## Ir on CdZnTe2(110)
DFT (r2SCAN) results
interface energy: 1.43 J/m²